formula & space group & functional & result \\
\hline
MgTe & P6$_{4}$22, #181 & PET-OMAD-S (machine-learned potential) & cell volume (Z = 3) 176.0 Å³ \\
LaFe$_{2}$Sn & P6$_{3}$/mmc, #194 & PBEsol & cell volume 165.3 Å³; number of atoms in the cell 8 \\
WGeSi & I4mm, #107 & MACE-MPA-0 (machine-learned potential) & cell volume (6 atoms) 86.49 Å³; volume per atom 14.41 Å³ \\
Au & P6/mmm, #191 & LDA & cell volume (1 atom) 17.75 Å³ \\
ordered Si$_{0.5}$Sn$_{0.5}$ & Cm, #8 & PBE & cell volume (16 atoms) 448.2 Å³ \\
PtCoNiSi6 & I4mm & PBE & cell volume 253.1 Å³; number of formula units Z 2 \\
PbNb6O16 & Amm2 & SevenNet-l3i5 (machine-learned potential) & cell volume 624.3 Å³; number of formula units Z 2; volume per atom 13.57 Å³ \\
Ti2N2O & Cmc21 & r2SCAN & cell volume (Z = 4) 327.1 Å³ \\
MgAg$_{2}$GeSe$_{4}$ & I$\bar{4}$2m, #121 & PBEsol & cell volume (16 atoms) 405.3 Å³ \\
CeIrSi & I4$_{1}$md, #109 & PBEsol & cell volume 237.0 Å³; number of atoms in the cell 12 \\
BaAg2SiS3Se & P1 & r2SCAN & cell volume (8 atoms) 192.1 Å³ \\
La2Rh2AlSi & P4mm & TM & cell volume 128.9 Å³; number of formula units Z 1 \\